DFT results

We ran r2SCAN meta-GGA on BaSr2PbF8 in I4/mmm and found that its m_h* (Fröhlich model) is 5.0 m_0 and its electron effective mass in the Fröhlich model is 1.8 m_0.
When LaRhAs in #109 is calculated with r2SCAN meta-GGA, the La 5d partial density of states at the Fermi level per eV per La atom is 0.37, the La 4f partial density of states at the Fermi level per eV per La atom is 0.071, the Rh 4d partial density of states at the Fermi level per eV per Rh atom is 0.55, the As 4s partial density of states at the Fermi level per eV per As atom is 0.017 and the As 4p partial density of states at the Fermi level per eV per As atom is 0.38.
When La4Bi2O9 in P1 (at 300 K) is calculated with r2SCAN meta-GGA, the cutoff frequency for 50% of the phonon heat transport is 29 cm^-1 and the cutoff frequency for 90% of the phonon heat transport is 147 cm^-1.
We ran r2SCAN+rVV10 on La₃CoSb in #221 and found that its reflectivity at 450 nm is 44 %, its reflectivity at 550 nm is 43 %, its reflectivity at 633 nm is 38 % and its reflectivity at 650 nm is 39 %.
When RhGeTe in Pbca is calculated with r2SCAN meta-GGA, the elastic tensor component C44 is 68.8 GPa, the elastic tensor component C55 is 66.1 GPa and the elastic tensor component C66 is 81.4 GPa.
We ran r2SCAN+rVV10 on PdCu₂Sn₄ in #166 and found that its DOS within ~0.2 eV of E_F is 0.343 states/eV per atom.
When Mg₇Zn₂ in #164 is calculated with r2SCAN meta-GGA, the real part of the dielectric function at 633 nm is -33 and the imaginary part of the dielectric constant at a wavelength of 633 nm is 15.
When Ta₂MnCo₃ in #166 is calculated with r2SCAN meta-GGA, the avg. Bader charge (Ta) is 0.98 e, the avg. Bader charge (Mn) is 0.03 e and the avg. Bader charge (Co) is -0.66 e.
When the (11-20) surface of MgHgTe2 in P3m1 (9.2 Å film) is calculated with DFT (PBEsol), the surface ionisation energy is 5.5 eV.
We ran r2SCAN meta-GGA on Ca3Sc2Si3O12 in Ia-3d and found that its vibrational Helmholtz free energy at 50 K is 82 meV per atom, its vibrational Helmholtz free energy at 100 K is 82 meV per atom, its vibrational Helmholtz free energy at 200 K is 76 meV per atom, its vibrational Helmholtz free energy at 298 K is 64 meV per atom, its vibrational Helmholtz free energy at 600 K is -6 meV per atom and its vibrational Helmholtz free energy at 1000 K is -153 meV per atom.
We ran HSE06 hybrid DFT on a (101)-oriented chalcopyrite MgSnP₂ surface (terminated by a half-occupied layer of P over Mg, P and Sn, from the bulk band edges) and found that its surface ionisation energy is 5.2 eV.
We ran r2SCAN shifted to the HSE06 gap on Lu2ZnS4 in Pnma and found that its refractive index at 589 nm for light polarized along a is 2.45, its refractive index n_b at 589 nm is 2.46 and its refractive index along the c axis at 589 nm is 2.45.
When CaYF5 in C2/c is calculated with r2SCAN meta-GGA, the distance to the convex hull is 51 meV per atom, the cohesive energy E_c is 5.85 eV per atom and the density ρ is 4.21 g/cm^3.
When LiMgInO₃ in #44 is calculated with r2SCAN+rVV10, the bulk elastic modulus is 143 GPa.
We ran r2SCAN meta-GGA on LiBa₂Cu₃Sb₄ in #115 and found that its free-carrier plasma frequency is 4.35 eV, its r.m.s. Fermi speed is 7.15 ×10⁵ m/s, its interconnect figure of merit ρλ is 20.2 ×10⁻¹⁶ Ω m², its ω_p,min is 2.11 eV, its maximum plasma frequency is 5.12 eV and its ρλ along the most favorable axis is 15.1 ×10⁻¹⁶ Ω m².
When Li₃AlGeO₅ in #33 is calculated with r2SCAN shifted to the HSE06 gap, the lowest photon energy with direct absorption coefficient α_dir ≥ 1 μm⁻¹ is 6.12 eV, the calculated absorption edge offset above E_g is 0.07 eV, the lowest photon energy with direct absorption coefficient α_dir ≥ 10 μm⁻¹ is 7.03 eV, the coefficient of direct absorption for 589 nm light is 0.00 per μm and the maximum theoretical PV efficiency for a 0.5-micrometer-thick absorber (direct absorption only) is 0.0 %.
When P42/nmc ZrO2(100) on Fm-3m KCl(110) is calculated with r2SCAN+rVV10 with HSE06 band edges, the hole barrier from ZrO₂ into KCl is 0.88 eV and the electron barrier from KCl into ZrO₂ is -0.02 eV.
When SrPtGe3 in I4mm is calculated with vdW-DF3-opt2, the V/N is 21 Å³ per atom.
We ran r2SCAN meta-GGA on alpha-CoSn₃ and found that its density ρ is 8.16 g/cm^3.
We ran HSE06 + spin-orbit coupling on 1T-PtS₂ and found that its S_a (undoped, 600 K) is -571 uV/K, its S_a (undoped, 900 K) is -330 uV/K and its intrinsic c-axis thermopower at 900 K is -153 uV/K.
When Y₂TaRu₅B₂ in #127 is calculated with r2SCAN meta-GGA, the absorption cross section per unit volume of a small sphere in water from 400 to 700 nm is 8.9 μm²/μm³ and the absorption cross section per unit volume of a small sphere in water from 700 to 1350 nm is 7.0 μm²/μm³.
We ran r2SCAN meta-GGA on TbRh₃C in #221 and found that its L* (CIELAB colour) is 79, its a* is -6, its b* coordinate in CIELAB colour space is 0.00 and its C* is 6.
We ran TM on Ca₂MgRh₂ in #127 and found that its DOS within ~0.2 eV of E_F is 0.376 states/eV per atom.
We ran r2SCAN meta-GGA on CaNiRhSi₂ in #119 and found that its number of electrons in occupied 3d states per Ni atom is 8.9, its band center ε_3d − E_F of occupied Ni states is -2.41 eV, its number of electrons in occupied 4d states per Rh atom is 8.5, its band center ε_4d − E_F of occupied Rh states is -3.46 eV, its number of electrons in occupied 3p states per Si atom is 3.1 and its band center ε_3p − E_F of occupied Si states is -3.64 eV.
When TiNbZn in Fmm2 is calculated with r2SCAN meta-GGA, the magnetic ordering temperature in the mean-field approximation is 270 K, the T_CW is 266 K and the width of the magnon spectrum is 510 meV.
We ran r2SCANh on Cs₂SnH₆ in #164 and found that its V/N is 18 Å³ per atom.
We ran r2SCAN meta-GGA on Sr₂Ge₃ in #12 and found that its total magnetic moment per atom is 0.0 Bohr magnetons per atom.
When BaMgAs₂ in #42 is calculated with r2SCAN + spin-orbit coupling (remark: The undoped crystal's own electrons and holes change the coefficient by 10 μV/K or more up to 10²⁰ per cm³ at 300 K, up to 10²¹ at 600 K and up to 10²¹ at 900 K, and the second set's often at heavier doping and lower temperature too. Those values, of which some even have their sign reversed, hang on the gap, and on giving electrons and holes the same relaxation time. r2SCAN usually makes a gap too narrow. HSE06 gives these bands a gap of 0.12 eV), the intrinsic electrical conductivity divided by the relaxation time at 300 K is 9.6 ×10¹⁸ per Ω m s, the intrinsic electrical conductivity divided by the relaxation time at 600 K is 20 ×10¹⁸ per Ω m s and the intrinsic electrical conductivity divided by the relaxation time at 900 K is 29 ×10¹⁸ per Ω m s.
We ran r2SCAN meta-GGA on Ca₂Fe₂Co₃C₄ in #69 (remark: metallic, and in good metals electrons carry most of the heat) and found that its ratio of bulk modulus to shear modulus is 1.78, its longitudinal wave velocity is 7.62 km s⁻¹, its shear sound velocity is 4.32 km s⁻¹, its average speed of sound is 4.80 km s⁻¹, its θ_D is 652 K and its minimum phonon thermal conductivity is 1.9 W/(m K).
When NiGe₆₄ in #166 is calculated with r2SCAN meta-GGA, the average Bader volume of Ni is 14.5 Å3 and the average Bader volume of Ge is 22.7 Å3.
We ran r2SCAN meta-GGA on Ca3Ga4Ge4 in C2/m and found that its formation enthalpy is -0.4 eV per atom.
We ran r2SCAN shifted to the HSE06 gap on elpasolite-type K₂NaGaF₆ in #225 and found that its lowest photon energy with direct absorption coefficient α_dir ≥ 10 μm⁻¹ is 9.45 eV, its coefficient of direct absorption for 589 nm light is 0.00 per μm and its maximum theoretical PV efficiency for a 0.5-micrometer-thick absorber (direct absorption only) is 0.0 %.